Computed values

Q: What does N12 give for Ca2PdZn2 (space group Immm)?
A: The calculated band-gap energy is 0.0 eV.

Task: estimate the DFT (r2SCAN) result for Lu2MgZn (space group P4/mmm) (cell parameters taken from MgLa2Zn).
Answer: calculated band-gap energy 0.0 eV

Task: estimate the HLE17 result for H2O6P2Zr (space group P-3m1) ((0001) biaxial strain, ε = -1.6%).
Answer: calculated band-gap energy 4.8 eV

Q: What does hybrid DFT (HSE06) give for glaserite-type K3LuO8V2?
A: The calculated band-gap energy is 5.0 eV.

Q: What does hybrid DFT (HSE06) give for Na3Tb2ScTe6 (space group C2/m) (remark: 4f levels left out)?
A: The calculated band-gap energy is 1.6 eV.

Q: What does hybrid DFT (HSE06) give for Pt2Ge (space group I4/mmm)?
A: The calculated band-gap energy is 0.0 eV.

Q: What does DFT (r2SCAN) give for Ga3NPSb (space group P3m1) (at 8 GPa)?
A: The calculated band-gap energy is 0.0 eV.

Task: estimate the DFT (r2SCAN) result for H8Li3Re (space group I-42m).
Answer: calculated band-gap energy 3.1 eV

Q: What does GW (G0W0@r2SCAN) give for Mg3O7Ti2 (space group Cmc21)?
A: The calculated band-gap energy is 5.1 eV.

Task: estimate the r2SCAN+rVV10 result for I8K3Na3Pb (space group R-3m).
Answer: calculated band-gap energy 3.6 eV

Q: What does DFT (r2SCAN) give for Al2InNP2 (space group I-4m2) (-4.5% uniaxial strain parallel to [001])?
A: The calculated band-gap energy is 1.1 eV.

Task: estimate the DFT (PBEsol) result for Al3Cu2Ni2 (space group I4mm) ((001) biaxial strain, ε = -2.4%).
Answer: calculated band-gap energy 0.0 eV

Task: estimate the r2SCAN+rVV10 result for MnS4Ti (space group C2/m).
Answer: calculated band-gap energy 0.1 eV

Q: What does HISS give for BaBeCaSb2 (space group Cmc21) ((100) biaxial strain, ε = +0.8%)?
A: The calculated band-gap energy is 0.8 eV.

Task: estimate the GW (G0W0@r2SCAN) result for gallium(III) selenide (space group I41md).
Answer: calculated band-gap energy 3.3 eV
In experiments on Ga2Se3 (phase not stated), the band gap is 1.9 eV.

Task: estimate the hybrid DFT (HSE06) result for Hf2Pt4Sb4Zr (space group I-42m).
Answer: calculated band-gap energy 1.5 eV

Q: What does HISS give for the (110) Ru3Ta5 surface (space group P4/mmm) (9.0 Å slab)?
A: The calculated band-gap energy is 0.0 eV.

Q: What does DFT (r2SCAN) give for CCrNTi3 (space group Amm2) (↑↑↓)?
A: The calculated band-gap energy is 0.0 eV.

Q: What does r2SCAN+rVV10 give for C8H14F3PS (space group P-1)?
A: The calculated band-gap energy is 4.4 eV.

Q: What does DFT (r2SCAN) give for i-MAX Al3C3Cr4Zr2?
A: The calculated band-gap energy is 0.0 eV.

Q: What does DFT (r2SCAN) give for Pd2Pt5Cu (space group I4/mmm)?
A: The calculated band-gap energy is 0.0 eV.

Q: What does hybrid DFT (HSE06) give for Cd2Hg2SeTe3 (space group Ima2)?
A: The calculated band-gap energy is 0.3 eV.

Q: What does DFT (r2SCAN) give for HfPt3Se10Sn (space group P3m1)?
A: The calculated band-gap energy is 0.0 eV.

Q: What does hybrid DFT (HSE06) give for K3Na3Sc2In4O12 (space group P-3m1)?
A: The calculated band-gap energy is 3.8 eV.